{"formula": "tetragonal C12H16AgClN4O6", "sg": "No. 114", "case": "(001) face, top layer 2 H, then 2 H (out of H2O2), 2 C (out of C2N2), 2 H, C2O (out of C4O), half a plane of H, 2 C (out of C4O), 2 N (out of C2N2), 2 O (out of H2O2) and AgCl", "xc": "r²SCAN+rVV10", "cleavage energy [meV/Å²]": 33.7, "tensile surface stress averaged over directions [N/m]": -0.1}
{"formula": "trigonal SiH", "sg": "No. 164", "case": "(0001) face, top layer H, then Si", "xc": "r²SCAN+rVV10", "cleavage energy [meV/Å²]": 10.1, "tensile surface stress averaged over directions [N/m]": 0.1}